DFT results

1. hexagonal ScPdGa (P-62m), (10-10) facet, 12.6 Å slab: r²SCAN work function Φ 3.78 eV